Calculated properties

Compound; Symmetry; Functional; Total magnetic moment per formula unit [μ_B]
La2MnO4; I4/mmm; r²SCAN-L; 3.73